[DFT-r2SCAN] CoCuGa2 (space group P4/mmm, No. 123): abs(CQ) for Cu = 12.4 MHz, highest zero-field quadrupole resonance frequency of the Cu nuclei = 6.20 MHz, Vzz(Ga) = 0.53 ×10²¹ V/m², η of the EFG at Ga = 0.00, abs(CQ) for Ga = 2.19 MHz, highest zero-field quadrupole resonance frequency of the Ga nuclei = 1.09 MHz
[r2SCAN with HSE06 band edges] interface between YSb and ZnTe (001) (remark: this method failed a lab check: a barrier's change between two contacts on one III–V crystal; this method failed a lab check: a barrier's change between two nitrides or other such compounds on Si or Ge): Schottky barrier to the conduction band = 1.26 eV, Schottky barrier to the valence band = 0.70 eV
[r2SCAN+U and HSE06] BaLa2NiO5 (space group Immm, No. 71): wavenumber ν̃ of the most intense IR line = 252 1/cm, maximum IR mode intensity = 1585 km/mol, IR intensity summed over all modes = 7266 km/mol, highest polar longitudinal optical phonon frequency = 681 1/cm
[DFT-HSE06] α-quartz SiO2, C-C pair (CSi–CSi) (remark: the host may rearrange around C_Si–C_Si(-2); some electrons of C_Si–C_Si(-2) may be the host's own; some electrons of C_Si(-2) may be the host's own; the host may rearrange around C_Si(-2)): binding energy of the complex (energy released on pairing) for Fermi energy at the conduction band edge = 1.30 eV